With r2SCAN+rVV10, we obtain for botallackite (tribasic copper chloride) a hole effective mass along the b axis of 1.6 m₀, a m*_h (9° off [101]) of 12 m₀ and a m*_h (8° off [10−1]) of 22 m₀.

With DFT-HSE06, we obtain for ZrNbSiC (P63mc) an atomic volume of 14.7 Å³/atom.

Calculations on NaInTe2 (sodium indium telluride) (I-42d) with DFT-PBEsol yield a ΔH_f of -0.52 eV per atom.

Calculations on amorphous Zn20.6Ge11.5W6.1O61.8 with r2SCAN+rVV10 (remark: a learned potential made the glass; this method failed its lab check; its conductivities tend to be low) yield a harmonic (Allen-Feldman) thermal conductivity at 100 K of 0.372 W/m·K, a harmonic (Allen-Feldman) thermal conductivity at 150 K of 0.471 W/m·K, a harmonic (Allen-Feldman) thermal conductivity at 200 K of 0.534 W/m·K, a harmonic (Allen-Feldman) thermal conductivity at 250 K of 0.577 W/m·K, a harmonic (Allen-Feldman) thermal conductivity at 400 K of 0.647 W/m·K and a harmonic (Allen-Feldman) thermal conductivity at 500 K of 0.670 W/m·K.

Calculations on LuZrTi2P2 (I4mm) (+0.75% biaxial strain in the (001) plane) with r2SCAN+D3(BJ) yield a density of states within about 0.2 eV of the Fermi energy of 0.688 states/eV per atom, an energy difference ΔE with respect to the unstrained lattice of 1.727 meV/atom and a mean in-plane stress σ_∥ (positive = tensile) of 2.171 GPa.

Calculations on CuAmOSe (P4/nmm) with DFT-r2SCAN yield a calculated E_g^SOC of 0.00 eV.

With r2SCAN+rVV10 shifted to the HSE06 gap, we obtain for C20H26N4O6 (P-1) a n(589 nm) at 51° from the a axis of 1.58, an index of refraction at 17° to the b-axis for a wavelength of 589 nm of 1.75 and a refractive index (589 nm, 32° from c) of 1.81.

With DFT-r2SCAN, we obtain for ScHf2TiN4 (P2/m) a Ti quadrupolar coupling constant C_Q (absolute value) of 2.66 MHz and a highest zero-field quadrupole resonance frequency of the Ti nuclei of 0.557 MHz.

With PBEsol+SOC, we obtain for the Y-V-Ir compound Y2VIr3 (R-3m) a plasma energy ħω_p along a of 3.7 eV and a Drude plasma energy ħω_p in the c direction of 4.7 eV.

With DFT-r2SCAN, we obtain for Sc6Ni5 (Immm) a n(Sc 3d) per atom summed over filled states of 1.9, an occupied Sc 3d band center relative to the Fermi level of -2.05 eV, a n(Ni 3d) per atom summed over filled states of 8.9 and an occupied Ni 3d band center relative to the Fermi level of -2.24 eV.

With r2SCAN with HSE06's shift, we obtain for amorphous Si40.7O15.4N43.9 (remark: a learned potential made the glass) a calculated optical band gap (Tauc) of 5.03 eV and a RI at 633 nm of 1.906.

Calculations on Ba2HfO4 (barium hafnium oxide) (Pbam) with DFT-r2SCAN yield a hole mass along the a-axis of 2.2 m₀, a hole effective mass along the b axis of 2.2 m₀ and a hole eff. mass (c direction) of 2.3 m₀.

Calculations on Rb2Zr3OF12 (R-3m) (evaluated at temperature T = 300 K) with DFT-r2SCAN yield a lattice thermal conductivity (κ_l) along [100] of 1.6 W/m·K, a phonon thermal conductivity along b of 1.6 W/m·K and a lattice thermal conductivity κ_l in the c direction of 0.73 W/m·K.

Calculations on RbSrAcCl6 (rubidium strontium actinium chloride) (P-31c) with r2SCAN+rVV10 yield a calculated smallest direct gap of 5.89 eV and a calculated E_g^SOC of 5.89 eV.

With r2SCAN+rVV10, we obtain for LiIn5Cl6 (lithium indium chloride) (C2/m) a m_e* (18° from [001]) of 0.21 m₀, an electron effective mass along [010] of 0.63 m₀ and an electron effective mass m* along a direction tilted 18° from the reciprocal axis a* of 0.97 m₀.

With BLYP, we obtain for Li (metallic lithium) (I4/mmm) a Debye temperature Θ_D from the average sound velocity of 385.5 K. In experiments on Li (phase not stated), the Debye temperature is 344 K (mostly from low-temperature calorimetry).